Calculations on monoclinic HgO₂Zn (C2/c) with CHGNet 0.3.0 (machine-learned potential) yield a cell volume V of 225.0 Å³, a number of formula units Z of 4 and a volume per atom of 14.06 Å³.

With PET-OMAD-S+D3(BJ) (machine-learned potential), we obtain for monoclinic AlGa₂In₃P₆ (Pm) a conventional cell volume of 264.6 Å³ and a number of formula units Z of 1.